Q: What does r2SCAN with HSE06 band edges give for As_Si in Ag2SiO3 (P2_12_12_1, No. 19) (in equilibrium with the competing phases the host would decompose into)?
A: The formation energy with Fermi level at valence band top (charge 0) is 1.97 eV and the formation energy with Fermi level at valence band top (charge -1) is 3.96 eV.

Q: What does HSE06 + spin-orbit coupling give for n-type conduction in stannite-type Cu2ZnSiSe4?
A: The highest power factor over relaxation time (300 K) is 3.6 ×10¹⁰ W/(m K² s), the highest power factor over relaxation time (600 K) is 13 ×10¹⁰ W/(m K² s) and the highest power factor over relaxation time (900 K) is 27 ×10¹⁰ W/(m K² s).

Task: estimate the r2SCAN result for triclinic WO3 (P-1).
Answer: bulk over shear modulus 0.98, longitudinal sound speed 3.72 km/s, transverse sound speed 2.45 km/s, mean sound speed 2.68 km/s, Debye temperature 337 K and minimum lattice thermal conductivity 0.85 W/(m K)
In the lab, WO3 (phase not stated) shows a Debye temperature of 380 K (1 to 55 K, calorimetric, heat capacity).

Q: What does r2SCAN+rVV10 give for Cs2NaLi2I5 (C2/m, No. 12)?
A: The quadrupole coupling size (Na) is 0.263 MHz, the highest NQR line (Na) is 0.149 MHz, the field gradient Vzz (Li) is 0.026 ×10²¹ V/m², the field gradient's asymmetry (Li) is 0.19, the quadrupole coupling size (Li) is 0.025 MHz and the highest NQR line (Li) is 0.013 MHz.

Q: What does r2SCAN give for BaAg3Au2 (P6/mmm, No. 191)?
A: The mean Bader basin volume (Ba) is 26.3 Å³, the mean Bader basin volume (Ag) is 20.7 Å³ and the mean Bader basin volume (Au) is 23.2 Å³.

Task: estimate the r2SCAN+rVV10 result for Sr3La2YTe6 (C2/m, No. 12).
Answer: shear modulus 27.1 GPa, Young's modulus 68.6 GPa, Poisson ratio 0.26, density 5.66 g/cm³, hydrostatic bulk modulus 48.6 GPa and universal anisotropy index 2.2

Q: What does r2SCAN give for Hf4MnRu5 (P4/mmm, No. 123)?
A: The bulk modulus is 201 GPa.

Task: estimate the HSE06 result for Fr4Ag3F10 (I4/mmm, No. 139).
Answer: sizes of the largest moments within atomic spheres (Ag) 0.65 μB and sizes of the largest moments within atomic spheres (F) 0.13 μB

Q: What does r2SCAN with HSE06 band edges give for O_i in Ba3Nb2O2(PO4)4 (P-1, No. 2) (remark: further charges may be stable)?
A: The transition level above valence band (+3/+1) is 0.45 eV, the transition level below conduction band (+3/+1) is 4.45 eV, the transition level above valence band (+1/0) is 1.25 eV, the transition level below conduction band (+1/0) is 3.64 eV, the transition level above valence band (0/-2) is 3.11 eV and the transition level below conduction band (0/-2) is 1.78 eV.

Task: estimate the r2SCAN result for HfRhCuSn (F-43m).
Answer: colour CIELAB (L*) 74, colour CIELAB (a*) -3, colour CIELAB (b*) 5 and colour CIELAB (C*) 6

Q: What does HSE06 give for Si_Al in AlF3 (P4/nmm, No. 129) (2c position, (x, y, z) = (0.25, 0.25, 0.09))?
A: The transition level above valence band (+1/-1) is 7.89 eV and the transition level below conduction band (+1/-1) is 2.13 eV.

Q: What does r2SCAN+U give for the (010) facet of Rb2UF6 (Cmcm, No. 63) (outermost layer 2 F, subsurface 2 Rb)?
A: The tensile surface stress averaged over directions is 0.1 N/m.

Task: estimate the r2SCAN result for Sc3Ga2Ge3 (I4cm).
Answer: unscreened plasma energy of free electrons 3.17 eV, least unscreened plasma energy over polarisations 2.80 eV, lowest plasmon 15.86 eV, sunlight absorbed by an opaque piece 40 %, daylight through a 10 nm film 18 % and width of hyperbolic range 0.00 eV

Task: estimate the r2SCAN+rVV10 result for Rb2BaO2 (P21/c).
Answer: mean electron mass 0.44 electron masses

Task: estimate the M11 result for Sc6WO12 (R-3, No. 148).
Answer: computed band gap 10.16 eV

Q: What does r2SCAN give for the (103) facet of Ca2Co6P5 (I4/mmm, No. 139) (outermost layer half a layer of Co, subsurface half a layer of P, P, half a layer of Co and P)?
A: The tensile surface stress averaged over directions is 0.5 N/m.

Task: estimate the r2SCAN+rVV10 result for Cs4SiTe4 (P-43m, No. 215).
Answer: shear modulus 6 GPa and Young's modulus 15 GPa

Task: estimate the r2SCAN result for the (10-10) facet of Y10RhAl3 (P6_3/mmc, No. 194) (outermost layer half a layer of Y, subsurface Y).
Answer: work function 3.00 eV

Task: estimate the LDA result for CoPt3 (I4/mmm, No. 139) (remark: without LO-TO splitting).
Answer: top optical phonon 210 cm⁻¹

Task: estimate the MACE-MPA-0+D3(BJ) (machine-learned potential) result for Sb4Te3SeBr4 (P3m1, No. 156).
Answer: bulk modulus 21 GPa

Q: What does HSE06 give for the P_Si–B_Si center in zircon-type HfSiO4?
A: The binding energy (positive if they attract) (B_Si(+1) + P_Si(+1) → B_Si–P_Si(+2)) is -0.23 eV, the binding energy (positive if they attract) (B_Si(0) + P_Si(+1) → B_Si–P_Si(+1)) is 0.05 eV, the binding energy (positive if they attract) (B_Si(-1) + P_Si(+1) → B_Si–P_Si(0)) is 0.27 eV and the binding energy (positive if they attract) (B_Si(-1) + P_Si(-1) → B_Si–P_Si(-2)) is -0.22 eV.

Task: estimate the PET-MAD-S 1.6+D3(BJ) (machine-learned potential) result for a 2D sheet of Ga2Se3 (C2/m, No. 12) (layer number N = 1).
Answer: cleavage energy 0.27 J/m²

Task: estimate the r2SCAN with HSE06 band edges result for B_O in sapphire (Al2O3) (optimal growth conditions for forming the defect) (remark: further charges may be stable).
Answer: formation energy with Fermi level at valence band top (charge -3) 25.49 eV

Task: estimate the r2SCAN+U result for NiAu2GaO6 (C2/c) (at 600 K).
Answer: cubic forces at classical thermal displacements percent of harmonic 18, four phonon percent of heat carrying phonons scattering 7 and tunnelling percent of conductivity 8